Formula & Space group & Method & Result & experimental value \\
\hline
Mg$_2$SnGeP$_4$ & I$\bar{4}$ & r²SCAN & hull distance 7 meV per atom; E$_{coh}$ per atom 3.42 eV per atom; ρ$_{calc}$ 3.21 g/cc; heat of formation with spin-orbit effects included -0.403 eV per atom & - \\
GaMoO$_4$F & P4/nmm & r²SCAN & hull distance 19 meV per atom; E$_{coh}$ per atom 5.18 eV per atom; ρ$_{calc}$ 4.52 g/cc & - \\
RbAuH4 & C2/c & r²SCAN & hull distance 35 meV per atom; E$_{coh}$ per atom 2.42 eV per atom; ρ$_{calc}$ 4.60 g/cc; heat of formation with spin-orbit effects included -0.189 eV per atom & - \\
BiIrS & Pca2$_1$ & r²SCAN & hull distance 18 meV per atom; E$_{coh}$ per atom 4.45 eV per atom; ρ$_{calc}$ 12.12 g/cc; heat of formation with spin-orbit effects included -0.280 eV per atom & BiIrS (pyrite type, P213): density 12.41 g/cm³ (298 K, ordered, X-ray density) \\